Calculated properties

## Ga₂B₂N₃As [Cm, monoclinic]
PET-OMat-S (machine-learned potential) results
unit cell volume (16 atoms): 173.0 Å³

## Na₂Ga₄O₇ [P3̄, trigonal]
DFT (r2SCAN) results
volume of the unit cell (Z = 1): 149.9 Å³

## Ge₃S₂Se [P4/mmm, tetragonal]
SevenNet-l3i5 (machine-learned potential) results
unit-cell volume: 254.4 Å³
number of atoms in the cell: 12

## Co2Pd2SiGe [Pm]
PET-OMat-S (machine-learned potential) results
cell volume V: 157.6 Å³
number of formula units Z: 2

## Ta₂NbV₃N₆ [P6̄, hexagonal]
PET-OMat-S (machine-learned potential) results
conventional cell volume (12 atoms): 127.5 Å³

## kesterite Ag₂ZnSnTe₄
N12 results
volume of the conventional unit cell: 506.9 Å³
number of formula units Z: 2

## Cu₂GeS₃ [Imm2, orthorhombic]
DFT (PBEsol) results
volume of the conventional unit cell: 215.4 Å³
number of atoms in the cell: 12

## Li₂HgPbTe₄ [I4̄2m, tetragonal]
DFT (r2SCAN) results
unit-cell volume (Z = 2): 540.3 Å³

## Nb₂InC MAX phase
DFT (r2SCAN) results
volume of the unit cell (8 atoms): 126.5 Å³

## RhSn₂ [I4/mcm, tetragonal]
DFT (r2SCAN) results
cell volume V (12 atoms): 236.6 Å³

## IrSn₂ [Fm3̄m, cubic]
r2SCAN+rVV10 results
cell volume V: 255.2 Å³
number of atoms in the cell: 12

## Sr₂CN₂ClBr [Cm, monoclinic]
MACE-MPA-0 (machine-learned potential) results
unit cell volume: 316.2 Å³
number of formula units Z: 2